formula & space group & case & functional & remark & result \\
\hline
intermetallic PtAu2Zn2 & Cmmm & - & r2SCAN & - & Fermi-level density of states g(E_F) in the presence of SOC 0.22 per eV per atom \\
intermetallic Fe4CuZn5 & P4/mmm & - & r2SCAN & - & theoretical E_gap 0.0 eV \\
indium tantalate (010) (wolframite type) covered by rhodium (111) & - & - & r²SCAN+rVV10 with HSE06 band edges & - & n-SBH 2.05 eV \\
MgZr2Pt & - & (110) film, about 12 Å thick, with In for the outermost Mg & r2SCAN & - & density of electronic states g(E) within roughly 0.2 eV on either side of the Fermi level 0.654 states/eV per atom \\
Au3Cd & I4/mmm & -1% uniaxial strain along [110] & r2SCAN & - & density of electronic states g(E) within roughly 0.2 eV on either side of the Fermi level 0.276 states/eV per atom; mean Fermi velocity ⟨v_F⟩ 13.82 10⁵ m/s; total energy per atom referenced to zero strain 0.512 meV per atom; σ (uniaxial, tension positive) -0.897 GPa \\
Ti4Ir3 & R-3 & - & r2SCAN & - & atomic volume 15 Å³ per atom \\
Sc2V3O6 (scandium vanadium oxide) & C2/m & - & HSE06 & - & theoretical E_gap 2.3 eV \\
intermetallic Ag2CuIn & Imm2 & - & PBEsol & - & theoretical E_gap 0.0 eV \\
intermetallic BaZn3Al4 & P4/mmm & Sn(Al), on 1 of 16 sublattice sites & SevenNet-0 (machine-learned potential) & - & substitutional energy -0.1 eV \\
CsBaNpO4 & I4mm & - & r2SCAN & - & formation energy -3.0 eV/atom \\
TlHgF6 (thallium mercury fluoride) & P-1 & - & r²SCAN+rVV10 shifted to the HSE06 gap & - & refractive index at 589 nm nearly normal to the ac plane 1.85; refractive index at 589 nm for light polarized at 25° to a 2.07; refractive index at 48° from [001] at a wavelength of 589 nm 3.14 \\
Rb2SnI2Cl2 & I4/mmm & - & r²SCAN+rVV10 shifted to the HSE06 gap & - & RI (long-wavelength limit) 2.07; electronic part of the relative permittivity (ε_el) 4.29; real refractive index (589 nm) 2.32; long-wavelength refractive-index anisotropy 0.013; 589 nm birefringence 0.157; optical absorption edge at 1 μm⁻¹ (direct transitions only) 1.90 eV \\
titanium trialuminide (112) on a LaCuO3 (10-14) substrate & - & - & r²SCAN+rVV10 & - & W_sep 5.03 J m⁻²; minimum interfacial distance 1.77 Å; contact potential V_c -1.78 eV \\
Cs2NaLi3Sb2 (cesium sodium lithium antimonide) & Pm & - & r²SCAN+rVV10 & - & principal EFG component V_zz at the Na site 2.16 ×10²¹ V/m²; Na quadrupolar asymmetry parameter η_Q 0.04; unsigned quadrupole coupling constant (QCC) of Na 5.43 MHz; frequency of the uppermost Na NQR line 2.72 MHz \\
Nb2V3N5 (niobium vanadium nitride) & P-6m2 & - & RPA@r²SCAN & doubtful: it includes the strain energy of another functional's geometry & formation energy -1.1 eV/atom \\
AgCdAlTe3 (silver cadmium aluminum telluride) & P-4 & - & G0W0 with spin-orbit coupling & - & theoretical E_gap 1.8 eV \\
URhSn5 & P4/mmm & - & HSE06 & - & atomic volume 23 Å³ per atom \\
LiInSiO4 & Pnma & electrons & HSE06+SOC & - & S at carrier concentration 1e+18 cm⁻³ and T = 600 K -471 uV/K; S at carrier concentration 1e+19 cm⁻³ and T = 600 K -276 uV/K; S at carrier concentration 1e+20 cm⁻³ and T = 600 K -108 uV/K \\
intermetallic WNi3Zn2 & P4/mmm & - & r2SCAN & - & modulus of rigidity 92.5 GPa; elastic modulus 240 GPa; Poisson's ratio (μ) 0.30; crystal density 11.3 g/cm3; bulk modulus B 198 GPa; universal anisotropy index A^U 0.99 \\
TiTaB3 & Cmcm & (001) surface, 10.7 Å film & PBEsol & - & E_surf 4.0 J m⁻² \\
MgZn2S3 & Imm2 & S on Zn's site & r²SCAN with HSE06 band edges & - & zero-phonon line (ZPL) for hole capture at q = -1 1.97 eV; relaxation energy for hole capture in charge state -1 0.78 eV; mean phonon energy of the q → q + 1 hole-capture transition with q = -1 20 meV; lower bound on the Huang–Rhys factor S for hole capture in charge state -1 39.3; classical NMP hole-capture barrier (initial charge state -1) 0.46 eV; photoluminescence peak energy for radiative recombination of a valence-band hole with the defect in charge state -1 1.19 eV \\
intermetallic YAuIn & P6_3/mmc & - & r2SCAN & - & absorption cross section per unit volume of a small sphere in water from 400 to 700 nm 19 μm²/μm³; absorption cross section per unit volume of a small sphere in water from 700 to 1350 nm 5.6 μm²/μm³ \\
Zr2Ni2Ge & C2/c & - & r2SCAN & - & unsigned quadrupole coupling constant (QCC) of Ni 10.1 MHz; frequency of the uppermost Ni NQR line 5.11 MHz; principal EFG component V_zz at the Ge site -2.66 ×10²¹ V/m²; Ge quadrupolar asymmetry parameter η_Q 0.19; unsigned quadrupole coupling constant (QCC) of Ge 12.6 MHz; frequency of the uppermost Ge NQR line 2.09 MHz \\
MgMn4Ta4Nb4O24 & P1 & - & r²SCAN+U & - & stiffness matrix element C45 -2.0 GPa; stiffness matrix element C46 7.8 GPa; stiffness matrix element C56 2.5 GPa \\
intermetallic PaPt3 & P6_3/mmc & - & r2SCAN & metallic, and in good metals electrons carry most of the heat & electron thermal conductivity k_e at room temperature (WF law) 28 W m-1 K-1; Pugh ratio (K/G) 3.57; longitudinal sound velocity 4.00 km/s; shear-wave speed c_s 1.81 km/s; mean sound velocity v_m 2.04 km/s; θ_Debye 232 K; minimum lattice thermal conductivity 0.62 W m-1 K-1 \\
half-Heusler HfIrSb & - & (110) facet, HfIrSb termination above HfIrSb & r2SCAN & - & outward displacement of the outermost Hf atoms relative to the slab centre -0.11 Å; outward displacement of the outermost Ir atoms relative to the slab centre -0.18 Å; outward displacement of the outermost Sb atoms relative to the slab centre 0.21 Å \\
BiAl2S4 (bismuth aluminum sulfide) & P4/nnc & - & r2SCAN & - & incompressibility 25 GPa \\
HfTiN (Hf fraction 0.5) & Fm-3m & random alloy & r2SCAN & - & atomic volume 11 Å³ per atom \\
intermetallic VCo & P2_1/m & - & r2SCAN & - & ⟨d_NN⟩ (Co site, 12-fold coordination) 2.539 Å \\
intermetallic TaVRuAl & F-43m & - & r2SCAN & - & ⟨V_Bader⟩(Ta) 15.3 Å³; ⟨V_Bader⟩(V) 12.1 Å³; ⟨V_Bader⟩(Ru) 23.9 Å³; ⟨V_Bader⟩(Al) 8.8 Å³ \\
HfNiBi & F-43m & -1.5% biaxial strain in the (110) plane & HSE06 & without LO-TO splitting & highest-frequency Γ mode without LO–TO splitting 202 cm-1 \\
GdAsTe & Pnma & - & r2SCAN & - & incompressibility 67 GPa \\